formula, symmetry, method, result
Na2O, Fm-3m, DFT-PBEsol, unit cell volume (12 atoms) 169.0 Å³; volume per atom 14.09 Å³
TiSnPt2S7Te, "Cm, No. 8", MACE-MPA-0+D3(BJ) (machine-learned potential), unit cell volume (Z = 2) 500.2 Å³
ReMo2WB8, "Pm, No. 6", DFT-PBEsol, unit cell volume 107.5 Å³; number of formula units Z 1
Y3Ge2F, "P-4m2, No. 115", PET-MAD-S 1.6 (machine-learned potential), unit cell volume 143.0 Å³; number of atoms in the cell 6
NH4In2I3, "P3m1, No. 156", rev-vdW-DF2, unit cell volume (Z = 1) 225.6 Å³; volume per atom 22.56 Å³
MgCaZn3O5, "Imm2, No. 44", DFT-PBEsol, unit cell volume (20 atoms) 254.7 Å³
SnPbSSe, "Cm, No. 8", DFT-PBEsol, unit cell volume (16 atoms) 416.5 Å³; volume per atom 26.03 Å³
PtCo3Si4, "P4mm, No. 99", DFT-PBE, unit cell volume (8 atoms) 98.15 Å³
Ni4Pd, I4/mmm, DFT (r2SCAN), unit cell volume (10 atoms) 115.0 Å³; volume per atom 11.50 Å³
epsilon-Ag3Sn, Pmmn, hybrid DFT (HSE06), unit cell volume 152.5 Å³; number of atoms in the cell 8
Li2CaBr4, C2/m, DFT-PBEsol, unit cell volume 388.8 Å³; number of atoms in the cell 14
MgVSi2O6, "P21/c, No. 14", r²SCAN+U, unit cell volume (40 atoms) 427.6 Å³
YCu2AlGa, "Fmm2, No. 42", DFT-PBEsol, unit cell volume 335.9 Å³; number of formula units Z 4
TiNbCo4Ag2, "P-4m2, No. 115", DFT (LDA), unit cell volume 100.4 Å³; number of formula units Z 1
Rb2TaCl6, "Fm-3m, No. 225", DFT (r2SCAN), unit cell volume (36 atoms) 1018 Å³; volume per atom 28.28 Å³
CsRb2IrO4, "I-4m2, No. 119", DFT-PBEsol, unit cell volume (Z = 2) 327.6 Å³
Zr3Ni4Si4, "Immm, No. 71", DFT (r2SCAN), unit cell volume 311.5 Å³; number of formula units Z 2; volume per atom 14.16 Å³
SnGe, P63mc, hybrid DFT (HSE06), unit cell volume (4 atoms) 115.0 Å³
Y3Sn7, "Cmmm, No. 65", r²SCAN+rVV10, unit cell volume 513.3 Å³; number of atoms in the cell 20; volume per atom 25.67 Å³
VW8, I4/mmm, r²SCAN+rVV10, unit cell volume 279.1 Å³; number of formula units Z 2
triuranium silicide, "I4/mcm, No. 140", vdW-DF3-opt2, unit cell volume 303.5 Å³; number of formula units Z 4
Gd3N2Se, "P-3m1, No. 164", DFT (r2SCAN), unit cell volume 108.7 Å³; number of formula units Z 1; volume per atom 18.12 Å³
BeCdSi2As4, I-4, r²SCANh, unit cell volume (Z = 2) 340.0 Å³
CoAs2, P21/c, PET-OMat-S (machine-learned potential), unit cell volume 188.0 Å³; number of formula units Z 4